Calculated properties

compound; space group; theory; result
rock-salt zirconium carbide; -; DFT (PBE); "unit cell volume 104.5 Å³; number of formula units Z 4; volume per atom 13.06 Å³"
SrLaPt2As2; P-3m1; DFT (PBEsol); "unit cell volume 134.9 Å³; number of formula units Z 1"
Sr2OTe; Cmcm; HSE06 hybrid DFT; unit cell volume (16 atoms) 455.3 Å³
LaScS4 (lanthanum scandium sulfide); P21; r2SCAN+rVV10; "unit cell volume 247.8 Å³; number of formula units Z 2"